Calculations on Mg₂Sc₃CrS₈ in R-3m, no. 166 (at a temperature of 600 K) with DFT (r2SCAN) yield a lattice thermal conductivity (a) of 5.4 W/(m K), a lattice thermal conductivity (b) of 5.4 W/(m K) and a lattice thermal conductivity (c) of 5.4 W/(m K).
Calculations on BiNiIrO₆ in P4₂nm, no. 102 (at a temperature of 300 K) with r2SCAN+U yield a lattice thermal conductivity (a) of 11 W/(m K), a lattice thermal conductivity (b) of 11 W/(m K) and a lattice thermal conductivity (c) of 12 W/(m K).
Calculations on YAgSe2 in P212121 (at 300 K) with DFT (r2SCAN) yield a lattice thermal conductivity (a) of 0.92 W/(m K), a lattice thermal conductivity (b) of 0.79 W/(m K) and a lattice thermal conductivity (c) of 0.94 W/(m K).
With DFT (r2SCAN), we obtain for β-moly disilicide in P6₂22, no. 180 (at a temperature of 600 K) a lattice thermal conductivity of 9.5 W/(m K), an isotopically pure lattice thermal conductivity of 9.9 W/(m K), a lattice thermal conductivity in 100 nm grains of 7.2 W/(m K), a lattice thermal diffusivity of 3.2 mm²/s, an isochoric heat capacity of 2.98 MJ/(m³ K) and a heat capacity weighted anharmonic linewidth percent of frequency of 1.0.
Calculations on SrScIrO6 in P312 (at 300 K) with DFT (r2SCAN) (remark: metallic, and in good metals electrons carry most of the heat; the lattice part leaves out scattering by electrons, so may be too high) yield a lattice thermal conductivity of 3.1 W/(m K), an isotopically pure lattice thermal conductivity of 3.1 W/(m K), a lattice thermal conductivity in 100 nm grains of 2.3 W/(m K), a lattice thermal diffusivity of 1.4 mm²/s, an isochoric heat capacity of 2.26 MJ/(m³ K) and a heat capacity weighted anharmonic linewidth percent of frequency of 2.3.
With DFT (r2SCAN), we obtain for AgCuSc₂O₄ in P-6m2, no. 187 (at a temperature of 300 K) a lattice thermal conductivity (a) of 18 W/(m K), a lattice thermal conductivity (b) of 18 W/(m K) and a lattice thermal conductivity (c) of 26 W/(m K).
Calculations on CaSnS₂F in P4/nmm, no. 129 (at a temperature of 300 K) with r2SCAN+rVV10 (remark: metallic, and in good metals electrons carry most of the heat; the lattice part leaves out scattering by electrons, so may be too high) yield a lattice thermal conductivity (a) of 6.0 W/(m K), a lattice thermal conductivity (b) of 6.0 W/(m K) and a lattice thermal conductivity (c) of 0.92 W/(m K).
Calculations on AuRhO₂ in P6₃/mmc, no. 194 (at a temperature of 600 K) with DFT (r2SCAN) yield a lattice thermal conductivity of 29 W/(m K), an isotopically pure lattice thermal conductivity of 30 W/(m K), a lattice thermal conductivity in 100 nm grains of 18 W/(m K), a lattice thermal diffusivity of 9.8 mm²/s, an isochoric heat capacity of 3.02 MJ/(m³ K) and a heat capacity weighted anharmonic linewidth percent of frequency of 1.1.
Calculations on FeU₂S₅ in C2/c, no. 15 (at a temperature of 600 K) with DFT (r2SCAN) yield a lattice thermal conductivity (a) of 1.2 W/(m K), a lattice thermal conductivity (b) of 1.1 W/(m K) and a lattice thermal conductivity (c) of 1.4 W/(m K).
Calculations on Ba₂Cu₂ZrSe₅ in C2/m, no. 12 (at a temperature of 300 K) with r2SCAN+rVV10 yield a lattice thermal conductivity (a) of 1.3 W/(m K), a lattice thermal conductivity (b) of 2.4 W/(m K) and a lattice thermal conductivity (c) of 1.1 W/(m K).
With DFT (r2SCAN), we obtain for ZnTiNb2O8 in P2 (at 300 K) a lattice thermal conductivity of 3.3 W/(m K), an isotopically pure lattice thermal conductivity of 3.3 W/(m K), a lattice thermal conductivity in 100 nm grains of 2.7 W/(m K), a lattice thermal diffusivity of 1.2 mm²/s, an isochoric heat capacity of 2.84 MJ/(m³ K) and a heat capacity weighted anharmonic linewidth percent of frequency of 3.9.
Calculations on In3GaP4 in P-43m (at 300 K) with DFT (r2SCAN) yield a lattice thermal conductivity of 50 W/(m K), an isotopically pure lattice thermal conductivity of 50 W/(m K), a lattice thermal conductivity in 100 nm grains of 12 W/(m K), a lattice thermal diffusivity of 32 mm²/s, an isochoric heat capacity of 1.53 MJ/(m³ K) and a heat capacity weighted anharmonic linewidth percent of frequency of 0.27.